Compound & Symmetry & Case & Functional & Result \\
\hline
copper gold telluride (CuAuTe$_{2}$) & P3m1 & - & DFT (PBEsol) & lowest optical phonon at the zone centre (negative if imaginary) 37.59 cm⁻¹; resistivity from phonons at 300 K (in the basal plane) 40.76 μΩ cm; resistivity from phonons at 300 K (along c) 53.73 μΩ cm; electron-phonon coupling constant λ 0.867; electrons' mean free path at 300 K 3.124 nm \\
ordered In$_{1.5}$Al$_{0.5}$Se$_{3}$ & R3 & - & MACE-MPA-0 (machine-learned potential) & lowest optical phonon at the zone centre (negative if imaginary) 35.95 cm⁻¹ \\
AgCu$_{2}$Ga intermetallic & P4/mmm & with the lattice vectors of RhCu$_{2}$Ga & MACE-MPA-0 (machine-learned potential) & lowest optical phonon at the zone centre (negative if imaginary) 92.00 cm⁻¹ \\
L12 Pt$_{3}$In & Pm$\bar{3}$m & +0.75% uniaxial strain parallel to [111] & DFT (PBEsol) & lowest optical phonon at the zone centre (negative if imaginary) 100.6 cm⁻¹ \\
BaCdGa intermetallic & P6$_{3}$/mmc & with the lattice vectors of BaCdSn & DFT (r2SCAN) & lowest optical phonon at the zone centre (negative if imaginary) 46.05 cm⁻¹ \\
barium cerium selenide (BaCe$_{2}$Se$_{3}$) & P$\bar{3}$m1 & - & DFT (PBEsol) & lowest optical phonon at the zone centre (negative if imaginary) 78.72 cm⁻¹ \\
ordered Ge$_{0.5}$Sn$_{0.5}$O$_{2}$ & Cc & - & DFT (PBEsol) & lowest optical phonon at the zone centre (negative if imaginary) 19.48 cm⁻¹; mean electronic relative permittivity 2.964; long-wavelength refractive index (mean over directions) 1.722 \\
delafossite AgInO2 & R-3m & +2% uniaxial strain along [11-20], other dimensions held & DFT (PBEsol) & lowest optical phonon at the zone centre (negative if imaginary) 83.82 cm⁻¹ \\
GaAl$_{3}$PAs$_{3}$ & Cm & biaxial ε$_{∥}$ = -0.5%, (010) plane & DFT (PBEsol) & lowest optical phonon at the zone centre (negative if imaginary) 66.07 cm⁻¹; mean electronic relative permittivity 9.951; long-wavelength refractive index (mean over directions) 3.155 \\
In2PSb & R3m & - & PET-OMAD-S+D3(BJ) (machine-learned potential) & lowest optical phonon at the zone centre (negative if imaginary) 24.66 cm⁻¹ \\
β-gallium selenide & P6$_{3}$/mmc & - & PET-OMat-S+D3(BJ) (machine-learned potential) & lowest optical phonon at the zone centre (negative if imaginary) 18.54 cm⁻¹ \\
Cd$_{4}$ZnSe$_{2}$Te$_{3}$ & Imm2 & - & Stillinger-Weber (force field) & lowest optical phonon at the zone centre (negative if imaginary) 42.14 cm⁻¹ \\
VNi$_{5}$ intermetallic & C2/m & +0.5% uniaxial strain parallel to [001] & DFT (r2SCAN) & lowest optical phonon at the zone centre (negative if imaginary) 181.2 cm⁻¹ \\
ordered Sr$_{0.2}$Ca$_{0.8}$O & C2/m & biaxial ε$_{∥}$ = -0.8%, (001) plane & DFT (r2SCAN) & lowest optical phonon at the zone centre (negative if imaginary) 133.9 cm⁻¹; mean electronic relative permittivity 3.534; long-wavelength refractive index (mean over directions) 1.880 \\
TiZnCu₂S₄ & I4̄2m & - & DFT (PBEsol) & lowest optical phonon at the zone centre (negative if imaginary) 69.77 cm⁻¹ \\
Cd3Hg2Te5 & I-4m2 & - & Stillinger-Weber (force field) & lowest optical phonon at the zone centre (negative if imaginary) 34.86 cm⁻¹ \\
Ta$_{2}$W$_{7}$ intermetallic & P$\bar{3}$m1 & - & EAM (force field) & lowest optical phonon at the zone centre (negative if imaginary) 99.14 cm⁻¹ \\
Co$_{3}$Cu intermetallic & Pmmn & - & SevenNet-l3i5 (machine-learned potential) & lowest optical phonon at the zone centre (negative if imaginary) 106.5 cm⁻¹ \\
BiPO4 & Cmcm & - & DFT (r2SCAN) & lowest optical phonon at the zone centre (negative if imaginary) -39.76 cm⁻¹; mean electronic relative permittivity 3.932; long-wavelength refractive index (mean over directions) 1.983 \\
hafnium platinum oxide (HfPtO$_{4}$) & I4$_{1}$md & with the lattice vectors of GePtO$_{4}$ & HSEsol & lowest optical phonon at the zone centre (negative if imaginary) -211.1 cm⁻¹ \\
LiSnBr3 & P21/m & +3.38% shear strain between [100] and [010] & r2SCAN+D3(BJ)-ATM & lowest optical phonon at the zone centre (negative if imaginary) 25.99 cm⁻¹; mean electronic relative permittivity 4.015; long-wavelength refractive index (mean over directions) 2.004 \\
CdHgZn6Te8 & Cm & - & PET-OMAD-S (machine-learned potential) & lowest optical phonon at the zone centre (negative if imaginary) 16.36 cm⁻¹ \\
potassium sodium copper selenide (KNaCu$_{2}$Se$_{2}$) & P$\bar{3}$m1 & - & PET-OMAD-S+D3(BJ) (machine-learned potential) & lowest optical phonon at the zone centre (negative if imaginary) 61.01 cm⁻¹ \\
Ge$_{2}$SiN$_{4}$ & Imma & - & DFT (PBEsol) & lowest optical phonon at the zone centre (negative if imaginary) 176.1 cm⁻¹; mean lattice thermal conductivity at 300 K 54.87 W/(m K); mean lattice thermal conductivity at 300 K with a single isotope of each element 58.77 W/(m K) \\
magnesium silver chloride (MgAgCl$_{3}$) & P$\bar{3}$1m & - & DFT (PBEsol) & lowest optical phonon at the zone centre (negative if imaginary) 33.45 cm⁻¹; mean electronic relative permittivity 3.559; long-wavelength refractive index (mean over directions) 1.887; birefringence (extraordinary less ordinary index) -0.074 \\
TiAgAl$_{5}$ intermetallic & P4/mmm & - & EAM (force field) & lowest optical phonon at the zone centre (negative if imaginary) 91.99 cm⁻¹ \\
LuSi (lutetium monosilicide) & Cmcm & - & DFT (r2SCAN) & lowest optical phonon at the zone centre (negative if imaginary) 111.6 cm⁻¹ \\
barium iridium germanide (BaIrGe) & P4/nmm & biaxial ε$_{∥}$ = -3%, (001) plane & DFT (PBEsol) & lowest optical phonon at the zone centre (negative if imaginary) 64.35 cm⁻¹ \\
ordered Zn$_{0.5}$Hg$_{0.5}$Se & P3m1 & with the lattice vectors of CdHgSe$_{2}$ & SevenNet-l3i5 (machine-learned potential) & lowest optical phonon at the zone centre (negative if imaginary) 25.49 cm⁻¹ \\
RbCd3ZnPAs2 & Pmm2 & - & DFT (PBEsol) & lowest optical phonon at the zone centre (negative if imaginary) -112.7 cm⁻¹ \\
lead tin selenide (PbSnSe$_{2}$) & R3m & - & optB88-vdW & lowest optical phonon at the zone centre (negative if imaginary) 45.68 cm⁻¹ \\
platinum palladium silicide (PtPdSi) & F$\bar{4}$3m & - & hybrid DFT (HSE06) & lowest optical phonon at the zone centre (negative if imaginary) 179.8 cm⁻¹ \\